{"formula": "Cu2Nb2GeSi", "sg": "P4mm", "xc": "r2SCAN", "unscreened Drude plasma frequency ħω_p [eV]": 2.47, "lowest plasmon frequency [eV]": 19.35, "solar absorptance αs (opaque) [%]": 45, "T_lum (film thickness 10 nm) [%]": 23, "energy width ΔE of the hyperbolic window [eV]": 0.00, "average interband contribution to Im(ε) in the 800–2500 nm range": 40}